| Formula | Space group | Method | Result |
|---|---|---|---|
| cubic spinel CuRh2O4 | - | CHGNet 0.3.0 (machine-learned potential) | volume of the conventional unit cell (Z = 8) 640.8 Å³; volume per atom 11.44 Å³ |
| trigonal Co5 Pt2 Rh1 | P3m1, #156 | MACE-MPA-0 (machine-learned potential) | volume of the unit cell 103.5 Å³; number of atoms in the cell 8 |
| Li2Bi2GaO5(OH)5 | P1 | r2SCAN+D4 | cell volume 201.4 Å³; number of atoms in the cell 20 |
| orthorhombic Mg3 O4 V1 | Cmmm, #65 | r2SCAN | unit cell volume 151.4 Å³; number of atoms in the cell 16; volume per atom 9.460 Å³ |
| rhombohedral Cu3 Rh2 | R-3m, #166 | SG4 | unit cell volume (hexagonal axes, 15 atoms) 186.6 Å³ |
| monoclinic Ge2 Ni2 Pd1 Pt1 Si2 | Pm, #6 | PBEsol | conventional cell volume 112.0 Å³; number of atoms in the cell 8 |
| AlB2-type VB2 | P6/mmm | r2SCAN+D4 | unit-cell volume 23.01 Å³; number of formula units Z 1 |
| TaNb3P4 | C2 | PET-OMat-S (machine-learned potential) | unit-cell volume 257.5 Å³; number of atoms in the cell 16 |
| tetragonal Ru1 Si2 Ti2 | P4/mbm, #127 | PET-MAD-S 1.6 (machine-learned potential) | unit cell volume 143.9 Å³; number of formula units Z 2; volume per atom 14.39 Å³ |
| Pt3CuSi6 | R-3m | r2SCAN | unit-cell volume (hexagonal axes) 472.6 Å³; number of formula units Z 3; volume per atom 15.75 Å³ |
| trigonal Co2 Fe3 Ni1 | P-3m1, #164 | EAM (force field) | cell volume (6 atoms) 68.53 Å³ |
| rhombohedral I1 Nb1 O6 | R-3, #148 | r2SCAN+rVV10 | volume of the unit cell (hexagonal axes) 290.4 Å³; number of atoms in the cell 24; volume per atom 12.10 Å³ |
| orthorhombic S1 Se2 Sn3 | Pnma, #62 | r2SCAN+rVV10 | cell volume 632.6 Å³; number of atoms in the cell 24 |
| WCu5 | P6322 | PBEsol | unit cell volume 146.5 Å³; number of atoms in the cell 12 |
| tetragonal In2 Pt9 Zn1 | P4/mmm, #123 | r2SCAN | cell volume V (Z = 1) 188.5 Å³ |
| orthorhombic Ge2 Ni1 Pt1 | Pmn21, #31 | PET-OMat-S (machine-learned potential) | volume of the conventional unit cell 123.7 Å³; number of formula units Z 2 |
| monoclinic ordered NbWSe3.5Te0.5 | Cm, #8 | LDA | conventional cell volume 495.8 Å³; number of atoms in the cell 24; volume per atom 20.66 Å³ |
| 3R-tantalum disulfide | - | optB88-vdW | unit cell volume (hexagonal axes) 178.1 Å³; number of atoms in the cell 9; volume per atom 19.79 Å³ |
| orthorhombic CrB4 (chromium tetraboride) | Immm, #71 | SevenNet-l3i5 (machine-learned potential) | unit cell volume 74.34 Å³; number of atoms in the cell 10 |
| fcc La | Fm-3m | PET-MAD-S 1.6 (machine-learned potential) | unit cell volume (4 atoms) 144.8 Å³; volume per atom 36.21 Å³ |
| Ag2CdGeS3Se | Cm | HISS | unit cell volume (16 atoms) 379.8 Å³; volume per atom 23.73 Å³ |
| monoclinic ordered NbReS3.5Te0.5 | Pm, #6 | rVV10 | cell volume 239.2 Å³; number of atoms in the cell 12 |
| trigonal In1 K1 Mg1 Sb2 | P3m1, #156 | r2SCAN+rVV10 | unit cell volume (5 atoms) 162.4 Å³ |
| Ca2RuSi | P4/nmm | r2SCAN+rVV10 | unit cell volume (8 atoms) 205.6 Å³ |
| Sr2ZrTiO6 | Amm2 | PBEsol | volume of the conventional unit cell 259.9 Å³; number of formula units Z 2; volume per atom 12.99 Å³ |
| tetragonal As1 Ca2 Ni4 Sb3 | P-4m2, #115 | r2SCAN | cell volume 188.8 Å³; number of formula units Z 1 |
| Hf2GeP | P63/mmc | r2SCAN | conventional cell volume (8 atoms) 152.4 Å³ |
| tetragonal ordered W0.5Mo0.5O3 | P4mm, #99 | MACE-MPA-0 (machine-learned potential) | volume of the conventional unit cell (8 atoms) 116.6 Å³ |
| Na3Ca3AsSb2 | P-62m | PBEsol | unit cell volume (9 atoms) 240.8 Å³ |
| Fe14Pd44BeSi | Pm | r2SCAN | cell volume 858.0 Å³; number of atoms in the cell 60 |
| tetragonal Ga1 Ir2 O6 | P-421m, #113 | r2SCAN | unit cell volume (Z = 2) 187.2 Å³ |
| orthorhombic Co1 Fe3 Ni5 Pd3 | Pmm2, #25 | EAM (force field) | cell volume (12 atoms) 147.0 Å³ |